DFT results

formula & space group & theory & remark & result \\
\hline
Ce3Co8P6 & No. 65 & r2SCAN & - & cell volume V 477.7 Å³; number of atoms in the cell 34 \\
WPtAg & No. 129 & TM & - & cell volume V (6 atoms) 94.65 Å³ \\
BiNbO4 (bismuth niobate) & No. 4 & r2SCAN & - & cell volume V 210.2 Å³; number of formula units Z 2 \\
Hf2ZrSe4Te2 & No. 12 & rVV10 & - & cell volume V (Z = 2) 506.8 Å³; volume per atom 28.16 Å³ \\
Ca3CdF8 & No. 221 & HSE06 & - & cell volume V 163.4 Å³; number of formula units Z 1 \\
Zn2TeS & No. 33 & r2SCAN+rVV10 & - & cell volume V 374.2 Å³; number of formula units Z 4 \\
GaIn2 & No. 225 & WC & - & cell volume V (12 atoms) 301.8 Å³ \\
MnRu3 & P4/mmm & PBE & - & cell volume V 53.76 Å³; number of atoms in the cell 4 \\
PdAu2Sn4 & No. 12 & PBEsol & - & cell volume V (14 atoms) 316.0 Å³ \\
RhPdAs & No. 189 & PBEsol & - & cell volume V (9 atoms) 130.9 Å³; volume per atom 14.55 Å³ \\
Ca2Pt5Si3 & No. 72 & r2SCAN & - & cell volume V 712.4 Å³; number of atoms in the cell 40 \\
Pd2Si (palladium silicide) & No. 139 & PET-OMAD-S (machine-learned potential) & - & cell volume V (Z = 2) 82.53 Å³ \\
TiSiO4 (titanium orthosilicate) & No. 13 & PET-OMat-S (machine-learned potential) & - & cell volume V 109.8 Å³; number of atoms in the cell 12; volume per atom 9.153 Å³ \\
MgCN2 & R-3m & optB86b-vdW & - & cell volume V (hexagonal axes, Z = 3) 130.7 Å³; volume per atom 10.89 Å³ \\
MgCdHg2SeTe3 & No. 8 & MACE-MPA-0+D3(BJ) (machine-learned potential) & - & cell volume V (16 atoms) 531.3 Å³; volume per atom 33.21 Å³ \\
Be3WN4 & No. 186 & r2SCAN & - & cell volume V (Z = 2) 142.7 Å³; volume per atom 8.920 Å³ \\
CsCuZrS3 & No. 63 & LDA & - & cell volume V (24 atoms) 532.6 Å³; volume per atom 22.19 Å³ \\
7M weberite calcium pyrotantalate & - & r2SCAN+rVV10 & - & cell volume V 3933 Å³; number of formula units Z 28 \\
coloradoite (mercury telluride) & - & PBE & doubtful & cell volume V 294.9 Å³; number of formula units Z 4 \\
YB12 (yttrium dodecaboride) & No. 225 & OFR2 & - & cell volume V (Z = 4) 422.5 Å³ \\
SrGeSe2 & No. 8 & LDA & - & cell volume V 210.7 Å³; number of formula units Z 2 \\
Al5Sb4As & No. 166 & PET-OMAD-S (machine-learned potential) & - & cell volume V (hexagonal axes) 658.0 Å³; number of formula units Z 3; volume per atom 21.93 Å³ \\
Zr2TeSe3Cl4 & No. 8 & r2SCAN+D3(BJ) & - & cell volume V 519.7 Å³; number of atoms in the cell 20 \\
NbCl3Br & No. 12 & HSE06+D3 & - & cell volume V 539.2 Å³; number of formula units Z 4 \\